First-principles data

## Li2MnNpO6 (#1)
r²SCAN+U results
field gradient Vzz (Mn): 2.87 ×10²¹ V/m²
field gradient's asymmetry (Mn): 0.01
quadrupole coupling size (Mn): 22.9 MHz
highest NQR line (Mn): 6.87 MHz

## BaAl2H8 (R-3m)
r²SCAN results
field gradient Vzz (Ba): -2.02 ×10²¹ V/m²
field gradient's asymmetry (Ba): 0.00
quadrupole coupling size (Ba): 11.5 MHz
highest NQR line (Ba): 5.77 MHz
field gradient Vzz (Al): -0.61 ×10²¹ V/m²
field gradient's asymmetry (Al): 0.00